compound & space group & case & theory & remark & result \\
\hline
columbite-type V$_2$MgO$_6$ & - & $\mathrm{O_{i}}$ center & r2SCAN with HSE06 band edges & further charges may be stable & unpaired electron count at charge +2 0.00; unpaired electron count at charge +1 1; unpaired electron count at charge 0 0.00 \\
ordered Mg$_{0.5}$Zn$_{0.5}$SnO$_3$ & #146 & - & hybrid DFT (HSE06) & - & calculated band gap 3.85 eV \\
Ca2N2H & C2/c & on the lattice of Ba2N2H & DFT (r2SCAN) & - & calculated band gap 0.00 eV \\
CoP2 & P21/c & Co vacancy & r2SCAN with HSE06 band edges & further charges may be stable & unpaired electron count at charge +1 0.00; unpaired electron count at charge 0 1 \\
BaHo₂CuO₅ & Pnma & - & DFT-PBEsol & in its own antiferromagnetic order; 4f moments left out & total magnetic moment per atom 0.00 Bohr magnetons per atom \\
V$_2$NbGe$_6$ & #21 & - & DFT (r2SCAN) & - & elastic tensor component C$_{11}$ 279 GPa; elastic tensor component C$_{12}$ 57.7 GPa; elastic tensor component C$_{13}$ 74.5 GPa; elastic tensor component C$_{22}$ 287 GPa; elastic tensor component C$_{23}$ 71.3 GPa; elastic tensor component C$_{33}$ 349 GPa \\
C2H6S2 & P212121 & +3% shear strain between [100] and [010] & r2SCAN+D3(BJ) & - & calculated band gap 4.38 eV \\
Sn$_3$InPt$_4$Sr$_2$ & #115 & - & DFT (r2SCAN) & - & mean Bader charge on strontium atoms 1.46 e; mean Bader charge on platinum atoms -1.26 e; mean Bader charge on indium atoms 0.54 e; mean Bader charge on tin atoms 0.53 e \\
V$_6$Sc$_3$Lu$_3$Ge$_5$Si & #44 & - & DFT (r2SCAN) & - & rigidity modulus 61 GPa; modulus of elasticity 152 GPa \\
monoclinic HfO2 & P21/c & Ca on Hf's site next to F on O's site & hybrid DFT (HSE06) & - & net magnetic moment of the defect with charge -1 0 μB \\
ordered HgSe$_{0.25}$Te$_{0.75}$ & #160 & - & PET-OMAD-S (machine-learned potential) & - & c$_{44}$ 9.91 GPa; ν$_{VRH}$ 0.376; longitudinal wave velocity of the polycrystalline aggregate 2.705 km/s; transverse elastic wave velocity in the polycrystal 1.206 km/s; θ$_D$ from elastic constants 126.0 K \\
IrMgKCl$_6$ & #163 & at 300 K & r2SCAN+rVV10 & - & median v$_g$ of heat-carrying phonons along the κ$_{max}$ direction 1.6 km/s; τ$_{median}$ of heat carriers along the axis of largest κ 6.4 ps \\
Gd3NSe3 & Pnma & 155Gd Mössbauer spectrum & DFT (r2SCAN) & - & mean IS (vs. SmPd$_3$ source) 0.51 mm/s \\
Bi$_2$GaNi$_7$As$_2$ & #139 & - & DFT (r2SCAN) & - & DOS at the Fermi level 0.37 per eV per atom \\
RhZrMg & #62 & - & DFT (r2SCAN) & - & per-atom electron population of the occupied Zr(4d) states 3.1; mean energy of the filled zirconium 4d states measured from the Fermi level -2.16 eV; per-atom electron population of the occupied Rh(4d) states 8.5; mean energy of the filled rhodium 4d states measured from the Fermi level -2.78 eV \\
ZnCaSrAsP & #36 & electron transport & r2SCAN + spin-orbit coupling & - & Seebeck coefficient at 300 K and a carrier concentration of 1e+18 cm⁻³ -402 μV K⁻¹; Seebeck coefficient at 300 K and a carrier concentration of 1e+19 cm⁻³ -212 μV K⁻¹; Seebeck coefficient at 300 K and a carrier concentration of 1e+20 cm⁻³ -72 μV K⁻¹; Seebeck coefficient at 300 K and a carrier concentration of 1e+21 cm⁻³ -32 μV K⁻¹ \\